Calculated properties

Compound  Theory  Local spin moment on Ni [μ_B]  measured
alpha-nickel monosulfide  MS2  1.28  ordered moment 1.66 μB (NiAs type, for Ni, 4.2 K, neutron diffraction)